According to r²SCAN+rVV10, LiBi (Pnma, orthorhombic) has a density of 7.48 g/cm³, an energy above competing phases of 56 meV/atom, a cohesive energy of 2.44 eV/atom and a states at Fermi level of 0.39 per eV per atom. In experiments on LiBi (tetragonal, P4/mmm), the density is 7.43 g/cm³ (X-ray). According to DFT-PBE, AgNiCrF6 (F-43m, cubic) has a density of 4.52 g/cm³, an energy above competing phases of 34 meV/atom and a cohesive energy of 3.97 eV/atom. At the r²SCAN+rVV10 level, cubic spinel ZnAl2S4 shows a density of 3.30 g/cm³, an energy above competing phases of -39 meV/atom and a cohesive energy of 4.29 eV/atom. When ZnAl2S4 (Fd-3m) is measured, the density is 3.3 g/cm³ (spinel). At the DFT (r2SCAN) level, SnSbTe (P3m1, trigonal) shows a density of 6.21 g/cm³, an energy above competing phases of 14 meV/atom and a cohesive energy of 2.85 eV/atom. According to DFT (r2SCAN), Au2HfAl (Fm-3m) has a density of 14.02 g/cm³, an energy above competing phases of 43 meV/atom, a cohesive energy of 4.72 eV/atom and a states at Fermi level of 0.26 per eV per atom. At the DFT (r2SCAN) level, YIrB2 (Pnma) shows a density of 10.03 g/cm³, an energy above competing phases of -31 meV/atom, a cohesive energy of 6.71 eV/atom and a states at Fermi level of 0.12 per eV per atom. According to r²SCAN+U, KLiMn2Si4O12 (C2/m, monoclinic) has a density of 3.24 g/cm³ and an energy above competing phases of -17 meV/atom. As measured, it has a density of 3.21 g/cm³ (norrishite 1M, single crystal, calculated from X-ray cell). According to DFT (r2SCAN), ZnTeO4 (P2/c, monoclinic) has a density of 6.375 g/cm³, a mean distance to the nearest neighbour of 1.916 Å, a lattice constant a of 4.704 Å, a lattice constant b of 5.659 Å, a lattice constant c of 5.042 Å and a β of the conventional cell of 94.10 °. According to r²SCAN+rVV10, Sc2GeTe (P-6m2, hexagonal) has a density of 5.09 g/cm³, an energy above competing phases of 100 meV/atom, a cohesive energy of 4.87 eV/atom and a states at Fermi level of 0.19 per eV per atom. At the r²SCAN+rVV10 level, Ac2ThO4Br2 (I4/mmm, tetragonal) shows a density of 8.31 g/cm³, an energy above competing phases of 38 meV/atom and a cohesive energy of 6.77 eV/atom. According to DFT-PBE, Ba3Si4 (Immm) has a density of 4.36 g/cm³, an energy above competing phases of 5 meV/atom, a cohesive energy of 3.84 eV/atom and a states at Fermi level of 0.65 per eV per atom. At the DFT (r2SCAN) level, BaNb2O3N (Pmm2, orthorhombic) shows a density of 6.23 g/cm³, an energy above competing phases of 236 meV/atom, a cohesive energy of 6.40 eV/atom and a states at Fermi level of 0.17 per eV per atom. According to r²SCAN+D4, C2H6SBr2 (P2_1/m, monoclinic) has a density of 2.37 g/cm³ and an energy above competing phases of 22 meV/atom. At the DFT-PBE level, TiFeCo3Al3 (R3m) shows a density of 6.28 g/cm³, an energy above competing phases of 15 meV/atom, a cohesive energy of 5.01 eV/atom and a states at Fermi level of 0.29 per eV per atom. At the r²SCAN+rVV10 level, BaSrScAlPo5 (Cmc2_1, orthorhombic) shows a density of 6.97 g/cm³ and an energy above competing phases of 20 meV/atom. According to DFT (r2SCAN), Hf7Ta4Co8 (I4/mmm) has a density of 13.25 g/cm³, an energy above competing phases of 16 meV/atom, a cohesive energy of 6.33 eV/atom and a states at Fermi level of 0.45 per eV per atom.